* bixbyite In2O3 [Ia-3], Mg on In's site next to Mg on In's site: HSE06 (remark: shallow levels aren't counted) minimum stable defect charge q -2 e
* ordered Hf<sub>0.5</sub>Zr<sub>0.5</sub>O<sub>2</sub> [#2], hydrogen at the oxygen position: the study of a defect in HSE06 (with r2SCAN's lattice and size correction) donor level below the CBM (HSE06) 0.35 eV, defect acceptor ionization energy E<sub>A</sub> − E<sub>V</sub> calculated with HSE06 5.19 eV, min(E<sub>T</sub> − E<sub>V</sub>, E<sub>C</sub> − E<sub>T</sub>) for the deepest defect level in HSE06 0.35 eV
* ErRhSi [Pnma]: r2SCAN highest phonon frequency ω<sub>max</sub> 355 cm-1, average phonon frequency ⟨ω⟩ 181 cm-1, first-moment Debye temperature 346 K, max. phononic bandgap width 88 cm-1, E<sub>ZPE</sub> 33.6 meV atom⁻¹, c<sub>v</sub> at 298 K 0.232 kJ/(kg K)
* hexagonal TiIrAl [#194]: r2SCAN imaginary part of the interband dielectric function at 0.5 eV 79, imaginary part of the interband dielectric function at 0.75 eV 54, imaginary part of the interband dielectric function at 1 eV 45, imaginary part of the interband dielectric function at 1.25 eV 41, imaginary part of the interband dielectric function at 1.5 eV 30, imaginary part of the interband dielectric function at 2 eV 21
* monoclinic TbHo<sub>2</sub>TmN<sub>4</sub> [#10]: r2SCAN shifted to the HSE06 gap (remark: 4f levels left out) calculated absorption edge offset above E<sub>g</sub> 0.32 eV, absorption threshold for vertical transitions at α = 10 μm⁻¹ 1.39 eV, direct absorption coefficient at 589 nm 21 per μm, photovoltaic efficiency limit of a 0.5 μm film from direct optical transitions 22.7 %
* Ba2Gd(CO3)2F3 [Pbcn]: r2SCAN per-axis rms displacement of Ba atoms from equilibrium at 0 K 0.037 Å, per-axis rms displacement of Gd atoms from equilibrium at 0 K 0.032 Å, per-axis rms displacement of C atoms from equilibrium at 0 K 0.052 Å, per-axis rms displacement of O atoms from equilibrium at 0 K 0.063 Å, per-axis rms displacement of F atoms from equilibrium at 0 K 0.065 Å
* orthorhombic ordered BaSe<sub>0.75</sub>S<sub>0.25</sub> [#65]: r2SCAN+rVV10 electron effective mass m* 0.43 m_e
* monoclinic KHTe [#11]: HSE06 electron effective mass m* 0.37 m_e
* YLu2NbO7 [Cmcm]: HSE06 calculated band gap 4.29 eV
* amorphous Fe<sub>42</sub>Co<sub>25</sub>B<sub>33</sub> (at.%): r2SCAN (remark: a learned potential made the glass; this method failed its lab check) vibrational contribution to the thermal conductivity at 300 K 0.83 W/m·K
* orthorhombic LaIrS<sub>3</sub> [#62]: r2SCAN+rVV10 shear modulus 50 GPa, Young's modulus E 130 GPa
* ω-Ti: HSE06 min. optical phonon freq. at Γ (imag. as negative) 120.6 cm-1
* monoclinic ZnGa(HPO<sub>4</sub>)(PO<sub>4</sub>)·2H<sub>2</sub>O [#4], no spin: r2SCAN+rVV10 volume 9.7 Å³ per atom
* RbNaZn2F6 [P4/mmm]: r2SCAN shifted to the HSE06 gap n<sub>∞</sub> 1.47, optical dielectric constant 2.15, index of refraction n for 589 nm light 1.47, optical anisotropy Δn in the long-wavelength limit 0.000, Δn at 589 nm 0.000, Abbe value 93
* rhombohedral Ac<sub>2</sub>H<sub>4</sub>Te [#166]: r2SCAN E above hull 0.0 meV atom⁻¹, E<sub>coh</sub> per atom 3.70 eV atom⁻¹, ρ 7.36 g/cm^3, E<sub>form</sub> (SOC) -1.032 eV atom⁻¹
* hexagonal V<sub>3</sub>AsTe<sub>3</sub> [#176], at 300 K: r2SCAN lattice contribution to the thermal conductivity parallel to a 3.2 W/m·K, lattice thermal conductivity along the b axis 3.2 W/m·K, LTC along the c-axis 5.7 W/m·K